Simulation summary

Formula  Symmetry  Case  experimental value  Theory  Remark  Result
TiC/AlGaN$_2$ (000$\bar{1}$)  -  -  -  r2SCAN  -  interface energy -1.23 J/m²
Zr3Si  I-4  -  -  the RPA on formation and cohesion (on r2SCAN's orbitals)  -  cohesive energy by the RPA 6.13 eV per atom
NiNb$_2$S$_4$Se$_2$  C2/m, monoclinic  nanosheet, 2 layers  -  r2SCAN+D3(BJ)  -  cleavage energy 0.5 J/m²
ZrGe on Ge(111)  -  -  -  r2SCAN with HSE06 band edges  -  electron barrier 0.16 eV; hole barrier 0.49 eV
CoPdNi$_4$  P3m1, trigonal  -1.2% uniaxial strain along [11-20]  -  PBEsol  -  lowest optical phonon at the zone centre (negative if imaginary) 66.32 cm⁻¹
NbPt$_4$Zn$_3$  P4/mmm, tetragonal  -  -  r2SCAN  -  plasma frequency 5.82 eV; rms Fermi velocity 8.16 ×10⁵ m/s; resistivity times mean free path 12.3 ×10⁻¹⁶ Ω m²; lowest plasma frequency 5.72 eV; highest plasma frequency 6.02 eV; resistivity times mean free path along best axis 12.1 ×10⁻¹⁶ Ω m²
Ag$_2$NiSnS$_4$  I$\bar{4}$, tetragonal  -  -  mBEEF  -  net magnetic moment 0.0 μB per atom
La$_2$AuZnGe$_2$  Pmm2, orthorhombic  -  -  r2SCAN  -  states at the Fermi level per eV per atom of its element (La 5d) 1.03; states at the Fermi level per eV per atom of its element (La 4f) 0.069; states at the Fermi level per eV per atom of its element (Au 5d) 0.083; states at the Fermi level per eV per atom of its element (Zn 3d) 0.013; states at the Fermi level per eV per atom of its element (Ge 4s) 0.010; states at the Fermi level per eV per atom of its element (Ge 4p) 0.17
CsZnPS$_4$  P2$_1$/m, monoclinic  -  -  r2SCAN+rVV10  -  electron mass (along b) 0.90 m_e; electron mass (at 10° from c) 1.9 m_e; electron mass (at 10° from the normal to the bc plane) 5.5 m_e
HoBiCd2O6  R3  -  -  r2SCAN  -  electron mass (in the ab plane) 0.28 m_e; electron mass (along c) 0.30 m_e
Au$_5$CoNi$_2$  I4/mmm, tetragonal  on the lattice of Ir5CoNi2  -  PBEsol+DMFT  -  largest lasting moment of a d shell in the paramagnet 1.425 μB; largest instantaneous moment of a d shell 1.744 μB; mass enhancement of the quasiparticles 4.081
Cu$_2$InGaS$_4$  I$\bar{4}$, tetragonal  tin substituting for indium ($\mathrm{Sn_{In}}$)  -  r2SCAN with HSE06 band edges  -  zero phonon line (hole capture at charge 0) 1.25 eV; relaxation energy (hole capture at charge 0) 0.42 eV; mean phonon energy (hole capture at charge 0) 29 meV; lower bound on the Huang Rhys factor (hole capture at charge 0) 14.5; classical barrier to nonradiative capture (hole capture at charge 0) 0.40 eV; emission peak if radiative (hole capture at charge 0) 0.82 eV
La3Ni2Al3  Cmcm  -  -  r2SCAN  -  permittivity at 633 nm (ε1) -4.9; permittivity at 633 nm (ε2) 20
monoclinic SiP$_2$O$_7$  -  -  SiP2O7 (AIII, monoclinic, P21/c): density = 3.046 g/cm³ (single crystal, X-ray density, X-ray diffraction)  r2SCAN  -  energy above hull 0.0 meV/atom; cohesive energy 5.64 eV/atom; density 3.03 g/cm³
chalcopyrite MgSnP$_2$  -  -  -  r2SCAN with spin–orbit coupling  -  undoped Seebeck coefficient with scattering by density of states (900 K) -910 μV/K
LiPaVO$_5$  C2/c, monoclinic  -  -  r2SCAN  -  mean Bader charge (Li) 0.91 e; mean Bader charge (Pa) 3.02 e; mean Bader charge (V) 2.12 e; mean Bader charge (O) -1.21 e
TiPt3Zn2  P-3m1  -  -  r2SCAN  -  mean Bader basin volume (Ti) 8.8 Å³; mean Bader basin volume (Pt) 19.5 Å³; mean Bader basin volume (Zn) 10.4 Å³
Pb$_3$Zr$_2$TiO$_9$  Cm, monoclinic  -  -  r2SCAN  -  elastic constant (C44) 59.1 GPa; elastic constant (C55) 58.5 GPa; elastic constant (C66) 61.8 GPa; elastic constant (C15) 31.3 GPa; elastic constant (C25) 8.4 GPa; elastic constant (C35) 5.8 GPa
Al$_5$C$_3$N  P6$_3$/mmc, hexagonal  (0001) surface plane, top layer Al, then C, from the bulk band edges  -  r2SCAN  -  surface ionization energy 4.3 eV
CaH$_2$At$_2$  C2/m, monoclinic  -  -  r2SCAN+rVV10  -  mean electron effective mass 0.81 electron masses
Mg2Sc6N  Fm-3m  -  -  PET-MAD-S 1.6 (machine-learned potential)  without LO-TO splitting  highest zone-center phonon frequency 464 cm⁻¹
Cu3Pd  R-3m  -  -  r2SCAN  -  lowest optical phonon at the zone centre (negative if imaginary) -40.98 cm⁻¹
DyBi$_2$O$_4$I  P4/mmm, tetragonal  -  -  r2SCAN  -  mean electron effective mass 0.24 electron masses
MgTaRuIr  F$\bar{4}$3m, cubic  -  -  r2SCAN  -  net magnetic moment 0.0 μB per atom